Simulation summary

[r²SCAN+U] Na2Ni2B12O21 (C2/c): Curie Weiss temperature = -4.9 K
[SevenNet-l3i5 (machine-learned potential)] RbLi2AcBiSb (C2/m): bulk modulus = 17 GPa
[r²SCAN+SOC] C₈H₁₂N₂O₄ (P-1, #2): valence spin splitting = 0.00 meV, valence spin splitting coefficient α = 0.00 eV Å, conduction spin splitting = 0.00 meV, conduction spin splitting coefficient α = 0.00 eV Å
[r²SCAN] BaNd₂PtO₅ (P4/mbm, #127): field gradient Vzz (Ba) = -5.20 ×10²¹ V/m², field gradient's asymmetry (Ba) = 0.00, quadrupole coupling size (Ba) = 29.7 MHz, highest NQR line (Ba) = 14.8 MHz
[r²SCAN] MgSO4·H2O (C2/c): elastic constant (C44) = 31.7 GPa, elastic constant (C55) = 46.8 GPa, elastic constant (C66) = 32.5 GPa, elastic constant (C15) = -29.7 GPa, elastic constant (C25) = -9.1 GPa, elastic constant (C35) = -8.0 GPa
[r²SCAN] Sn₄S₂SeTe (C2/m, #12): energy of formation = -0.35 eV/atom
[r²SCAN with HSE06 band edges] Sr₆Sc₂Al₄O₁₅ (C2, #5), Mg_Al, growth environment most conducive to this defect, lattice site 4c (0.19, 0.04, 0.76) (remark: further charges may be stable): formation energy with Fermi level in mid gap = -0.04 eV
[r²SCAN with HSE06 band edges] crystalline Cu on top of amorphous HfO₂, with 2 O/nm² at the interface (remark: a learned potential made the glass; doubtful): hole barrier = 2.825 eV
[r²SCAN] Hf₂RhIn (P4/mmm, #123): permittivity at 633 nm (ε1) = 4.0, permittivity at 633 nm (ε2) = 21
[MACE-MPA-0 (machine-learned potential)] Hf₂NbIn (P4/mmm, #123): shear modulus (Hill average) = 45.23 GPa, Young's modulus (Hill average) = 119.6 GPa, elastic constant C11 = 140.2 GPa, elastic constant C12 = 101.6 GPa, elastic constant C13 = 86.95 GPa, elastic constant C33 = 177.8 GPa
[r²SCAN+rVV10 shifted to the HSE06 gap] Na₂AgBiBr₆ (R3, #146): refractive index at 589 nm (across c) = 2.18, refractive index at 589 nm (along c) = 2.21
[r²SCAN] Ti3Ge2 (P4/mbm): net moment = 0.00 μB/atom
[r²SCAN+rVV10] a-(SiO₂)₀.₇₂₂(Na₂O)₀.₂₇₈ (remark: a learned potential made the glass): harmonic heat capacity (500 K) = 1.02 J/(g K), harmonic heat capacity (600 K) = 1.07 J/(g K)
[r²SCAN+rVV10] magnesium amidoborane monoammoniate (Mg(NH₃)(H₅BN)₂) (P2₁/c, #14), (100) facet, outermost layer a half-occupied layer of H, subsurface N: tensile surface stress averaged over directions = -0.1 N/m
[r²SCAN] Fe₂CrAl (Fm-3m, #225), (110) facet: work function = 4.70 eV
[r²SCAN+rVV10 with HSE06 band edges] CsCl-type TiRe(110)/hexagonal AlN(11-20) interface (remark: this method failed a lab check: a barrier's change between two metals on one substrate): electron barrier = 2.67 eV, hole barrier = 2.97 eV